Computed values

HfZr2Pd2 (P4/mbm)
functional: DFT (r2SCAN)
D(EF): 0.89 per eV per atom